| crystal | space group | case | theory | result | expt. |
|---|---|---|---|---|---|
| half-Heusler HfNiSi | - | - | PBEsol | wavenumber of the lowest-lying optical phonon at the Brillouin zone centre (negative if imaginary) 245.4 cm-1; mean linear thermal expansivity at 300 K 6.903 ppm/°C; macroscopic Grüneisen parameter at 300 K 1.461; heat capacity at 300 K under constant pressure 67.71 J/(mol K); S at 298.15 K 79.56 J/(mol K); birefringence Δn (n_e − n_o) 0.000 | - |
| B20 ruthenium monosilicide (RuSi) | - | - | PBEsol | wavenumber of the lowest-lying optical phonon at the Brillouin zone centre (negative if imaginary) 162.3 cm-1; mean linear thermal expansivity at 300 K 5.643 ppm/°C; macroscopic Grüneisen parameter at 300 K 1.417; heat capacity at 300 K under constant pressure 43.22 J/(mol K); S at 298.15 K 44.90 J/(mol K) | - |
| LiAg2Si | Fm-3m | - | PBEsol | wavenumber of the lowest-lying optical phonon at the Brillouin zone centre (negative if imaginary) 104.9 cm-1; mean linear thermal expansivity at 300 K 20.77 ppm/°C; macroscopic Grüneisen parameter at 300 K 2.257; heat capacity at 300 K under constant pressure 95.72 J/(mol K); S at 298.15 K 136.68 J/(mol K) | - |
| Mo2 Nb1 Ti1 | Cmmm, orthorhombic | - | PET-OMAD-S (machine-learned potential) | wavenumber of the lowest-lying optical phonon at the Brillouin zone centre (negative if imaginary) 96.64 cm-1; mean linear thermal expansivity at 300 K 6.836 ppm/°C; macroscopic Grüneisen parameter at 300 K 1.547; heat capacity at 300 K under constant pressure 94.32 J/(mol K); S at 298.15 K 121.92 J/(mol K) | - |
| Ba1 Cd2 P2 | P-3m1, trigonal | - | PBEsol | wavenumber of the lowest-lying optical phonon at the Brillouin zone centre (negative if imaginary) 68.26 cm-1; mean linear thermal expansivity at 300 K 13.18 ppm/°C; α_⊥c(300 K) 11.19 ppm/°C; linear thermal expansion coefficient parallel to the c axis at 300 K 17.16 ppm/°C; macroscopic Grüneisen parameter at 300 K 1.449; heat capacity at 300 K under constant pressure 120.10 J/(mol K) | - |
| Pb2CdTe3 | P-3m1 | - | PET-OMAD-S (machine-learned potential) | wavenumber of the lowest-lying optical phonon at the Brillouin zone centre (negative if imaginary) 47.87 cm-1; mean linear thermal expansivity at 300 K 19.22 ppm/°C; macroscopic Grüneisen parameter at 300 K 1.893; heat capacity at 300 K under constant pressure 152.88 J/(mol K); S at 298.15 K 324.78 J/(mol K) | - |
| tantalum nitride (TaN) | P63/mmc, hexagonal | - | PET-OMAD-S (machine-learned potential) | wavenumber of the lowest-lying optical phonon at the Brillouin zone centre (negative if imaginary) 134.2 cm-1; mean linear thermal expansivity at 300 K 4.899 ppm/°C; α_⊥c(300 K) 9.878 ppm/°C; linear thermal expansion coefficient parallel to the c axis at 300 K -5.060 ppm/°C; macroscopic Grüneisen parameter at 300 K 1.555; heat capacity at 300 K under constant pressure 38.22 J/(mol K) | TaN (hcp): linear thermal expansion coefficient 3.6 10⁻⁶/K; TaN (phase not stated): linear thermal expansion coefficient 3.6 10⁻⁶/K (294 to 977 K, approximate), linear thermal expansion coefficient 3.6 10⁻⁶/K (300 to 973 K), heat capacity 41.9 J/(mol K) (298.15 K) |
| alpha-magnesium bismuthide (Mg3Bi2) | - | - | PBEsol | wavenumber of the lowest-lying optical phonon at the Brillouin zone centre (negative if imaginary) 54.37 cm-1; mean linear thermal expansivity at 300 K 18.45 ppm/°C; α_⊥c(300 K) 17.75 ppm/°C; linear thermal expansion coefficient parallel to the c axis at 300 K 19.85 ppm/°C; macroscopic Grüneisen parameter at 300 K 1.542; heat capacity at 300 K under constant pressure 122.70 J/(mol K) | - |
| Li2 Pd1 Sb1 | F-43m, cubic | - | PET-OMAD-S (machine-learned potential) | wavenumber of the lowest-lying optical phonon at the Brillouin zone centre (negative if imaginary) 135.4 cm-1; mean linear thermal expansivity at 300 K 19.48 ppm/°C; macroscopic Grüneisen parameter at 300 K 1.732; heat capacity at 300 K under constant pressure 92.52 J/(mol K); S at 298.15 K 122.76 J/(mol K) | - |
| ordered Si0.5Ge0.5 | R-3m, rhombohedral | - | PET-OMAD-S (machine-learned potential) | wavenumber of the lowest-lying optical phonon at the Brillouin zone centre (negative if imaginary) 76.42 cm-1; mean linear thermal expansivity at 300 K 4.401 ppm/°C; α_⊥c(300 K) 2.925 ppm/°C; linear thermal expansion coefficient parallel to the c axis at 300 K 7.352 ppm/°C; macroscopic Grüneisen parameter at 300 K 0.593; heat capacity at 300 K under constant pressure 21.76 J/(mol K) | - |
| AlB2-type scandium diboride (ScB2) | - | - | PBEsol | wavenumber of the lowest-lying optical phonon at the Brillouin zone centre (negative if imaginary) 427.5 cm-1; mean linear thermal expansivity at 300 K 5.655 ppm/°C; α_⊥c(300 K) 4.321 ppm/°C; linear thermal expansion coefficient parallel to the c axis at 300 K 8.325 ppm/°C; macroscopic Grüneisen parameter at 300 K 1.240; heat capacity at 300 K under constant pressure 48.87 J/(mol K) | linear thermal expansion coefficient 7.1 10⁻⁶/K (293 to 873 K, average over directions), linear thermal expansion coefficient 4.9 10⁻⁶/K (along c, 303 to 1373 K) |
| hexagonal indium nitride (InN) | - | at 6 GPa | PBEsol | wavenumber of the lowest-lying optical phonon at the Brillouin zone centre (negative if imaginary) 79.75 cm-1; mean linear thermal expansivity at 300 K 2.498 ppm/°C; α_⊥c(300 K) 2.571 ppm/°C; linear thermal expansion coefficient parallel to the c axis at 300 K 2.352 ppm/°C; macroscopic Grüneisen parameter at 300 K 0.568; heat capacity at 300 K under constant pressure 38.36 J/(mol K) | InN (P63mc) at ambient pressure: linear thermal expansion coefficient 3.83 10⁻⁶/K (in the basal plane, 300 K), linear thermal expansion coefficient 2.9 10⁻⁶/K (along c), heat capacity 9.96 cal/(mol K) (298.15 K); InN (wurtzite, P63mc) at ambient pressure: linear thermal expansion coefficient 3.8 10⁻⁶/K (298 K) |
| C15 LuNi2 | - | - | PBEsol | wavenumber of the lowest-lying optical phonon at the Brillouin zone centre (negative if imaginary) 117.7 cm-1; mean linear thermal expansivity at 300 K 11.61 ppm/°C; macroscopic Grüneisen parameter at 300 K 1.779; heat capacity at 300 K under constant pressure 73.68 J/(mol K); S at 298.15 K 104.94 J/(mol K) | - |
| Heusler HfAu2In | - | - | PET-OMAD-S (machine-learned potential) | wavenumber of the lowest-lying optical phonon at the Brillouin zone centre (negative if imaginary) 85.52 cm-1; mean linear thermal expansivity at 300 K 13.65 ppm/°C; macroscopic Grüneisen parameter at 300 K 2.590; heat capacity at 300 K under constant pressure 101.12 J/(mol K); S at 298.15 K 196.00 J/(mol K) | - |
| fluorite-type strontium chloride (SrCl2) | Fm-3m, cubic | at 1.5 GPa | PET-OMAD-S (machine-learned potential) | wavenumber of the lowest-lying optical phonon at the Brillouin zone centre (negative if imaginary) 153.7 cm-1; mean linear thermal expansivity at 300 K 19.85 ppm/°C; macroscopic Grüneisen parameter at 300 K 1.776; heat capacity at 300 K under constant pressure 74.01 J/(mol K); S at 298.15 K 110.97 J/(mol K) | SrCl2 (Fm-3m) at ambient pressure: linear thermal expansion coefficient 24.2 10⁻⁶/K (300 K, smoothed values, cast specimen, fused quartz push-rod dilatometry), heat capacity 79.19 J/(mol K) (298 K), standard entropy 117 J/(mol K) (298 K) |
| ordered In0.5Ga0.5N | P-4m2, tetragonal | - | PBEsol | wavenumber of the lowest-lying optical phonon at the Brillouin zone centre (negative if imaginary) 146.0 cm-1; mean linear thermal expansivity at 300 K 4.051 ppm/°C; macroscopic Grüneisen parameter at 300 K 0.817; heat capacity at 300 K under constant pressure 37.74 J/(mol K); S at 298.15 K 39.60 J/(mol K) | - |